Formula  Symmetry  Method  Result
Ta3Nb3Sn2  Pmm2  DFT (PBEsol)  volume of the conventional unit cell 145.4 Å³; number of atoms in the cell 8
potassium hexachlorostannate  P-3m1, No. 164  SOGGA  volume of the conventional unit cell (9 atoms) 252.6 Å³
MgCoZn  Imma, No. 74  DFT (r2SCAN)  volume of the conventional unit cell 173.2 Å³; number of formula units Z 4
ZrRuFePb  F-43m, No. 216  DFT (PBEsol)  volume of the conventional unit cell (16 atoms) 259.0 Å³; volume per atom 16.19 Å³